Calculated properties

La3In2Ga3O12 (space group Ia-3d), at T = 600 K by r²SCAN → frequency below which phonons contribute 50% of κ_L 44 cm^-1, frequency below which phonons contribute 90% of κ_L 120 cm^-1
Bi2MgO4 (space group C2/m), at 300 K by r²SCAN → frequency below which phonons contribute 50% of κ_L 52 cm^-1, frequency below which phonons contribute 90% of κ_L 215 cm^-1
wurtsalt ZnZrN2 (space group P3m1), at 600 K by r²SCAN → frequency below which phonons contribute 50% of κ_L 110 cm^-1, frequency below which phonons contribute 90% of κ_L 285 cm^-1
Mn3Cr3O8 (space group C2/m), at T = 600 K by r2SCAN+U → frequency below which phonons contribute 50% of κ_L 81 cm^-1, frequency below which phonons contribute 90% of κ_L 232 cm^-1
MgCdSe2 (space group P3m1), at T = 300 K by r2SCAN+rVV10 → frequency below which phonons contribute 50% of κ_L 38 cm^-1, frequency below which phonons contribute 90% of κ_L 87 cm^-1
AgPdCrO4 (space group Imma), at 300 K by r2SCAN+U → frequency below which phonons contribute 50% of κ_L 69 cm^-1, frequency below which phonons contribute 90% of κ_L 290 cm^-1
La3ONS2 (space group C2/m), at 600 K by r²SCAN → frequency below which phonons contribute 50% of κ_L 50 cm^-1, frequency below which phonons contribute 90% of κ_L 119 cm^-1
barium hexaselenohypodiphosphate (space group P2_1/c), at T = 600 K by r2SCAN+rVV10 → frequency below which phonons contribute 50% of κ_L 23 cm^-1, frequency below which phonons contribute 90% of κ_L 66 cm^-1
FePdOTe (space group P4/nmm), at T = 300 K by r²SCAN → frequency below which phonons contribute 50% of κ_L 71 cm^-1, frequency below which phonons contribute 90% of κ_L 259 cm^-1
DyBi2O4Br (space group P4/mmm), at 300 K by r²SCAN → frequency below which phonons contribute 50% of κ_L 57 cm^-1, frequency below which phonons contribute 90% of κ_L 283 cm^-1
Sc4GeTe4 (space group C2/m), at T = 300 K by r2SCAN+rVV10 → frequency below which phonons contribute 50% of κ_L 44 cm^-1, frequency below which phonons contribute 90% of κ_L 102 cm^-1
MgIn2Se4 (space group R-3m), at 300 K by r2SCAN+rVV10 → frequency below which phonons contribute 50% of κ_L 44 cm^-1, frequency below which phonons contribute 90% of κ_L 80 cm^-1
CsAgNpS3 (space group Cmcm), at T = 300 K by r2SCAN+rVV10 → frequency below which phonons contribute 50% of κ_L 42 cm^-1, frequency below which phonons contribute 90% of κ_L 100 cm^-1
CaFe2O4-type BaDy2S4, at T = 600 K by r2SCAN+rVV10 → frequency below which phonons contribute 50% of κ_L 42 cm^-1, frequency below which phonons contribute 90% of κ_L 104 cm^-1
CoMnCrO4 (space group P4_122), at T = 300 K by r2SCAN+U → frequency below which phonons contribute 50% of κ_L 78 cm^-1, frequency below which phonons contribute 90% of κ_L 143 cm^-1
aluminum monoselenide (space group C2/m), at T = 600 K by r2SCAN+rVV10 → frequency below which phonons contribute 50% of κ_L 55 cm^-1, frequency below which phonons contribute 90% of κ_L 113 cm^-1
MgZn2Se3 (space group Cc), at T = 300 K by r²SCAN → frequency below which phonons contribute 50% of κ_L 40 cm^-1, frequency below which phonons contribute 90% of κ_L 89 cm^-1
Lu2MnSe4 (space group Fd-3m), at T = 300 K by r2SCAN+rVV10 → frequency below which phonons contribute 50% of κ_L 29 cm^-1, frequency below which phonons contribute 90% of κ_L 70 cm^-1
LaAuO2 (space group Immm), at T = 300 K by r²SCAN → frequency below which phonons contribute 50% of κ_L 41 cm^-1, frequency below which phonons contribute 90% of κ_L 129 cm^-1
Ni2FePdO6 (space group R3), at T = 600 K by r2SCAN+U → frequency below which phonons contribute 50% of κ_L 84 cm^-1, frequency below which phonons contribute 90% of κ_L 201 cm^-1
CdPt3O6 (space group Cmmm), at 300 K by r²SCAN → frequency below which phonons contribute 50% of κ_L 64 cm^-1, frequency below which phonons contribute 90% of κ_L 180 cm^-1
Sr2CuCl6 (space group P21/c), at 300 K by r2SCAN+rVV10 → frequency below which phonons contribute 50% of κ_L 30 cm^-1, frequency below which phonons contribute 90% of κ_L 97 cm^-1
2H-LiNbS2, at T = 300 K by r²SCAN → frequency below which phonons contribute 50% of κ_L 132 cm^-1, frequency below which phonons contribute 90% of κ_L 175 cm^-1
tetragonal perovskite PbVO3, at T = 600 K by r2SCAN+U → frequency below which phonons contribute 50% of κ_L 49 cm^-1, frequency below which phonons contribute 90% of κ_L 303 cm^-1